- SrMg2Ti2O7 (space group P1, No. 1): DFT (PBEsol) (remark: doubtful: it relaxed to a cell whose proportions differ from the given one's by over 8%) volume of the conventional unit cell (24 atoms) 266.9 Å³
- KCu4As3 (space group P4/mmm, No. 123): DFT (PBEsol) unit-cell volume (8 atoms) 144.8 Å³
- TaNbMoP3 (space group P3m1, No. 156): PET-OMat-S (machine-learned potential) unit-cell volume 93.09 Å³, number of atoms in the cell 6
- Mg30CdFeO32 (space group P4/mmm, No. 123): r2SCAN+U unit-cell volume 606.1 Å³, number of formula units Z 1, volume per atom 9.470 Å³
- MoB-type WB: HISS unit cell volume (Z = 8) 162.5 Å³, volume per atom 10.16 Å³
- NaLaTa2O7 (space group P4122): r2SCAN meta-GGA volume of the unit cell (Z = 4) 586.1 Å³
- MoPt3 (space group Pmmm, No. 47): DFT (PBEsol) unit cell volume 59.74 Å³, number of atoms in the cell 4
- K4Be4AsP3 (space group Imm2): DFT-LDA unit cell volume (24 atoms) 481.6 Å³
- Ti3Nb3HgIn (space group R3): DFT (PBEsol) unit cell volume (hexagonal axes, Z = 3) 421.9 Å³
- KAuF4 (space group I4/mcm, No. 140): r2SCAN meta-GGA unit cell volume (Z = 4) 409.0 Å³
- ZnSbCl7 (space group C2): r2SCAN+rVV10 cell volume 2728 Å³, number of formula units Z 12, volume per atom 25.26 Å³
- TaNbWCu (space group P4mm): DFT (PBEsol) volume of the conventional unit cell 62.58 Å³, number of formula units Z 1
- elpasolite Cs2KInF6 (space group Fm-3m): DFT (PBEsol) unit cell volume 784.1 Å³, number of atoms in the cell 40
- InGaSe2 (space group P63mc): r2SCAN+rVV10 cell volume V 216.1 Å³, number of formula units Z 2
- Dy6ReO12 (space group R-3, No. 148): r2SCAN meta-GGA cell volume (hexagonal axes) 764.9 Å³, number of atoms in the cell 57
- InBN2 (space group R3m): rSCAN conventional cell volume (hexagonal axes) 125.6 Å³, number of formula units Z 3
- PdTe2 (space group P-3m1, No. 164): SevenNet-0 (machine-learned potential) unit-cell volume 76.92 Å³, number of atoms in the cell 3
- Ag2HfCl4F2 (space group Fmmm): r2SCAN meta-GGA cell volume V (Z = 4) 928.4 Å³
- Pt3S2 (space group R32): r2SCAN+rVV10 cell volume V (hexagonal axes) 253.1 Å³, number of atoms in the cell 15
- Cs2TlCrF6 (space group Fm-3m): HSE06 hybrid DFT cell volume V (Z = 4) 795.2 Å³
- SrRuSn3 (space group I4mm, No. 107): PET-OMat-S (machine-learned potential) cell volume 267.0 Å³, number of atoms in the cell 10, volume per atom 26.70 Å³
- MnCoPt2Ni2 (space group P2/m, No. 10): HSE06 hybrid DFT (remark: doubtful) conventional cell volume (6 atoms) 81.54 Å³, volume per atom 13.59 Å³
- full-Heusler ZrCo2Sn: vdW-DF-C09 unit cell volume 240.7 Å³, number of atoms in the cell 16, volume per atom 15.05 Å³
- CrAl (space group P4/nmm, No. 129): r2SCAN meta-GGA unit cell volume 51.45 Å³, number of atoms in the cell 4